NaAgV2O4F4 (space group P2/c, #13) by r²SCAN → E_above_hull 0.0 meV/atom, cohesive energy 4.90 eV atom⁻¹, D_calc 4.19 g cm⁻³